| compound | space group | method | resistivity times mean free path along worst axis [×10⁻¹⁶ Ω m²] |
|---|---|---|---|
| BaPd6Al12 | R-3m | DFT (r2SCAN) | 52.2 |